Simulation summary

Ba4SnS5 (space group I4) by r2SCAN+rVV10 (remark: has imaginary modes; without LO-TO splitting) → highest optical phonon frequency at Γ 243 1/cm
Ag₂SnTeS₂ (space group Cmc2₁) by r2SCAN+rVV10 (remark: without LO-TO splitting) → highest optical phonon frequency at Γ 355 1/cm